Computed values

PET-MAD-S 1.6+D3(BJ) (machine-learned potential) gives RnF3 (space group P2_1/c) a volume of the conventional unit cell of 296.8 Å³ and a number of formula units Z of 4.

PET-OMat-S (machine-learned potential) predicts that ReNiPt4Ga2 (space group R-3m) has a unit cell volume (hexagonal axes, 24 atoms) of 359.3 Å³.

HSE06 hybrid DFT gives AcLaTl2Te3Se (space group C2/m) a unit cell volume of 1224 Å³ and a number of atoms in the cell of 32.

SevenNet-l3i5 (machine-learned potential) predicts that TaNi4Al5 (space group P4/mmm) has a unit cell volume of 129.5 Å³ and a number of formula units Z of 1.

PET-MAD-S 1.6+D3(BJ) (machine-learned potential) predicts that K2HgO2 (space group I4/mmm) has a unit cell volume of 207.6 Å³ and a number of atoms in the cell of 10.

AM05 gives ZnSnF6 (space group R-3) (remark: doubtful: it relaxed to a cell whose proportions differ from the given one's by over 8%) a cell volume (hexagonal axes, Z = 3) of 306.5 Å³ and a volume per atom of 12.77 Å³.

r2SCAN meta-GGA gives Ni3PdB2 (space group Pm) a volume of the unit cell of 60.54 Å³ and a number of atoms in the cell of 6.

SevenNet-l3i5+D3(BJ) (machine-learned potential) predicts that KH2PO3Se (space group Cm) has a cell volume of 237.7 Å³, a number of atoms in the cell of 16 and a volume per atom of 14.86 Å³.